First-principles data

- PbMgSe<sub>2</sub> (Cm): DFT-PBEsol volume 24.4 Å³/atom